Calculated properties

monoclinic Sb₂TeSe₄ [#12] by HSE06+D3(BJ) -> CBM effective mass 0.21 m₀
triclinic C₁₆H₁₀S₂ [#2] by r2SCAN+rVV10 -> CBM effective mass 2.40 m₀
Al4P3As [P3m1] by PBEsol -> CBM effective mass 0.33 m₀
Sr3W2O9 [C2/c] by r2SCAN -> CBM effective mass 1.40 m₀